Fe6GaNi5 [Immm, no. 71] was studied in r²SCAN, where its site moments (Ga) equals -0.10 μB. Within RS-DDH, a Ga-for-Zn substitution (GaZn) in BF5Zn [C2/c, no. 15] (1 out of 4) is found to have a calculated widest gap near the Fermi level of 5.097 eV, a calculated gap between filled and empty levels of 4.817 eV, a net spin moment of the cell of 1 μB and a largest spin moment on one atom of 0.313 μB. Within LDA, the (100) surface of Sc2Ru3Al [Cmmm] (10.8 Å film) is found to have a density of states within about 0.2 eV of the Fermi level of 0.986 states/eV per atom. S vacancy in Cu2GaAlSe2S2 [C2] was studied in DD-RSH-CAM, where its transition level above valence band (+2/0) equals 0.72 eV, its transition level below conduction band (+2/0) equals 2.11 eV, its transition level above valence band (0/-1) equals 2.25 eV, its transition level below conduction band (0/-1) equals 0.57 eV, its transition level above valence band (-1/-2) equals 2.37 eV and its transition level below conduction band (-1/-2) equals 0.45 eV. Within r2SCAN with spin–orbit coupling, Cl6NaRbTh [P-31c, no. 163] is found to have a valence spin splitting of 0.00 meV, a valence spin splitting coefficient α of 0.00 eV Å, a conduction spin splitting of 0.00 meV and a conduction spin splitting coefficient α of 0.00 eV Å. Electron transport in AgHoPb [P6_3mc, no. 186] was studied in r2SCAN with spin–orbit coupling (remark: The undoped crystal's own electrons and holes change the coefficient by 10 μV/K or more up to 10²¹ per cm³ at 300 K, up to 10²¹ at 600 K and up to 10²¹ at 900 K, and the second set's often at heavier doping and lower temperature too. Those values hang on the overlap, and on giving electrons and holes the same relaxation time. r2SCAN can close a real gap), where its Seebeck coefficient at 900 K (doping 1e+18 per cm³) equals -34 μV/K, its Seebeck coefficient at 900 K (doping 1e+19 per cm³) equals -34 μV/K, its Seebeck coefficient at 900 K (doping 1e+20 per cm³) equals -36 μV/K and its Seebeck coefficient at 900 K (doping 1e+21 per cm³) equals -42 μV/K. Within r2SCAN+rVV10, C8H10O4 [P-1, no. 2] is found to have an energy above hull of 245 meV/atom, a cohesive energy of 4.75 eV/atom and a density of 1.46 g/cm³. Within HSE06, PbS [R3m, no. 160] is found to have a calculated band gap of 2.0 eV. When PbS (NaCl type, Fm-3m) is measured, the band gap is 0.42 eV (300 K, direct). Within r2SCAN+rVV10, Ba3S7Sn2 [P2_1/c, no. 14] is found to have a formation energy of -1.6 eV per atom. Within MACE-MPA-0 (machine-learned potential), Rb2KCu3Bi2 [R-3m] (remark: without LO-TO splitting) is found to have a highest zone-center phonon frequency of 197 cm⁻¹. Within r²SCAN, AlGaNi2 [P4/mmm, no. 123] is found to have a field gradient Vzz (Ni) of -0.28 ×10²¹ V/m², a field gradient's asymmetry (Ni) of 0.00, a quadrupole coupling size (Ni) of 1.10 MHz, a highest NQR line (Ni) of 0.550 MHz, a field gradient Vzz (Ga) of -1.25 ×10²¹ V/m² and a field gradient's asymmetry (Ga) of 0.00. Li2NaSb [Fm-3m, no. 225] was studied in HSE06, where its calculated least direct gap equals 2.40 eV, its calculated band gap with spin-orbit coupling equals 1.01 eV and its calculated least direct gap with spin-orbit coupling equals 2.18 eV. Electron transport in O10Si3SrY2 [P-1, no. 2] was studied in r2SCAN with spin–orbit coupling, where its Seebeck coefficient at 900 K (doping 1e+18 per cm³) equals -547 μV/K, its Seebeck coefficient at 900 K (doping 1e+19 per cm³) equals -350 μV/K, its Seebeck coefficient at 900 K (doping 1e+20 per cm³) equals -164 μV/K and its Seebeck coefficient at 900 K (doping 1e+21 per cm³) equals -27 μV/K. A neutral vacant Sc site (VSc) in N3Sc2Zr2 [C2/m, no. 12] (under scandium-rich conditions) was studied in r²SCAN, where its unrelaxed formation energy equals 5.44 eV and its change of net moment equals 0.0 μB. GaAs/GaP0.8125Sb0.1875 on GaAs(001) was studied in HSE06 with spin–orbit coupling, where its hole barrier from the first layer into the second equals -0.00869 eV, its calculated first layer's gap equals 1.30 eV and its calculated second layer's gap equals 1.46 eV. Within r²SCAN, C15b MgNi4Pr is found to have an electrons per atom (filled shells, Pr 5d) of 3.0, a band centre from the Fermi level (filled shells, Pr 5d) of -2.59 eV, an electrons per atom (filled shells, Ni 3d) of 8.9 and a band centre from the Fermi level (filled shells, Ni 3d) of -1.68 eV.